Computed values

1. Sn$_{3}$Sb [P4/mmm]: r2SCAN+rVV10 shear modulus μ 23.6 GPa, elastic modulus (E) 62.3 GPa, Poisson's ratio 0.32, mass density 7.01 g/cc, K 58.3 GPa, universal anisotropy factor A$_{U}$ 4.3
2. AgGaTeS [Cc], (010)-oriented surface, outermost layer Ag, subsurface Te: r2SCAN+rVV10 mean in-plane tensile surface stress 0.7 N/m
3. Sr$_{3}$Ga$_{4}$O$_{9}$ [P-1], Sr-site Li, site 2i at 0.06 0.05 0.19: HSE zero-phonon line for electron capture in charge state 0 3.51 eV, reorganisation energy λ for electron capture by a centre of charge 0 1.28 eV, average phonon energy for electron capture in charge state 0 49 meV, S (Huang–Rhys, lower bound) for e⁻ capture at q = 0 26.1, classical NMP barrier (e⁻ capture, initial charge state 0) 0.97 eV, free-to-bound emission peak (radiative electron capture, initial q = 0) 2.23 eV
4. BaPt$_{2}$Zn$_{3}$ [P6/mmm]: r²SCAN 5p-projected electron count per Ba site in the occupied bands 6.0, E$_{F}$-referenced center of mass of the occupied Ba 5p partial DOS -13.67 eV, 5d-projected electron count per Pt site in the occupied bands 9.4, E$_{F}$-referenced center of mass of the occupied Pt 5d partial DOS -3.17 eV, 3d-projected electron count per Zn site in the occupied bands 10, E$_{F}$-referenced center of mass of the occupied Zn 3d partial DOS -7.50 eV
5. rock-salt yttrium nitride [Fm-3m], Y-site Ni, in the growth that favours it most: r2SCAN with HSE06 band edges E$_{form}$ (E$_{F}$ at midgap) 3.63 eV
6. CuBSe2 [Pna21]: r²SCAN 1D u$_{rms}$(Cu) at 298 K 0.102 Å, 1D u$_{rms}$(B) at 298 K 0.081 Å, 1D u$_{rms}$(Se) at 298 K 0.074 Å
7. V2Ag [Fmmm]: PET-MAD-S 1.6 (machine-learned potential) lowest optical phonon frequency at Γ (imaginary shown as negative) 44.64 cm-1
8. Cs2PuBr6 [P-3m1]: r²SCAN largest local magnetic moment (spin contribution) 4.452 Bohr magnetons